## NaYSeTe (R3m)
r2SCAN meta-GGA results
volume of the unit cell (hexagonal axes, 12 atoms): 341.8 Å³

## rhombohedral LuTiN2 (No. 166)
r2SCAN meta-GGA results
volume of the unit cell (hexagonal axes): 133.8 Å³
number of atoms in the cell: 12

## monoclinic CdC6H6O6N2·5H2O (No. 15)
r²SCAN+rVV10 results
volume of the unit cell: 1233 Å³
number of formula units Z: 4

## bcc Sb
DFT (PBEsol) results
volume of the unit cell: 51.70 Å³
number of atoms in the cell: 2

## orthorhombic Zn4SSeTe2 (No. 25)
DFT (PBE) results
volume of the unit cell: 204.4 Å³
number of atoms in the cell: 8
volume per atom: 25.55 Å³

## BaAu2O4 (I41/a)
r2SCAN meta-GGA results
volume of the unit cell: 431.0 Å³
number of atoms in the cell: 28

## hexagonal Rb4KNaBi2 (No. 187)
r²SCAN+rVV10 results
volume of the unit cell: 362.5 Å³
number of atoms in the cell: 8

## orthorhombic VWO5 (No. 38)
r2SCAN meta-GGA results
volume of the unit cell: 174.8 Å³
number of atoms in the cell: 14
volume per atom: 12.49 Å³

## cubic K2OsNbO6 (No. 225)
r2SCAN meta-GGA results
volume of the unit cell: 490.4 Å³
number of formula units Z: 4
volume per atom: 12.26 Å³

## hexagonal NaNbS2 (No. 194)
DFT (PBEsol) results
volume of the unit cell (Z = 2): 140.8 Å³
volume per atom: 17.61 Å³

## tetragonal Al2SbP (No. 122)
r2SCAN meta-GGA results
volume of the unit cell (16 atoms): 393.0 Å³

## tetragonal La2CuS4 (No. 139)
SevenNet-0 (machine-learned potential) results
volume of the unit cell: 306.1 Å³
number of atoms in the cell: 14

## MgIn2SnO6 (R3)
DFT (PBEsol) results
volume of the unit cell (hexagonal axes, 30 atoms): 358.7 Å³

## tetragonal CdZnPb2Sb4 (No. 82)
r2SCAN meta-GGA results
volume of the unit cell: 556.5 Å³
number of formula units Z: 2

## trigonal WVS3Te (No. 156)
rVV10 results
volume of the unit cell: 121.0 Å³
number of atoms in the cell: 6

## fergusonite LuNbO4 (No. 15)
r2SCAN meta-GGA results
volume of the unit cell (Z = 4): 284.6 Å³
volume per atom: 11.86 Å³

## In3GaSbAs3 (Pm)
r2SCAN meta-GGA results
volume of the unit cell: 233.8 Å³
number of formula units Z: 1

## tetragonal Sc2Ir4SnGe (No. 129)
HSE06 hybrid DFT results
volume of the unit cell: 251.0 Å³
number of formula units Z: 2

## rhombohedral AlCdInO4 (No. 160)
MACE-MPA-0 (machine-learned potential) results
volume of the unit cell (hexagonal axes): 266.4 Å³
number of atoms in the cell: 21
volume per atom: 12.69 Å³

## ZnTe
MACE-MPA-0 (machine-learned potential) results
volume of the unit cell: 238.9 Å³
number of atoms in the cell: 8
volume per atom: 29.86 Å³

## orthorhombic Sc3As2Se (No. 71)
r2SCAN meta-GGA results
volume of the unit cell (12 atoms): 245.6 Å³

## triclinic Sb2SnSe5 (No. 1)
rev-vdW-DF2 results
volume of the unit cell (8 atoms): 259.3 Å³

## monoclinic LiBe6H13 (No. 14)
r2SCAN meta-GGA results
volume of the unit cell (80 atoms): 640.8 Å³
volume per atom: 8.010 Å³

## monoclinic MgZnCd3O5 (No. 8)
SevenNet-l3i5 (machine-learned potential) results
volume of the unit cell: 300.4 Å³
number of formula units Z: 2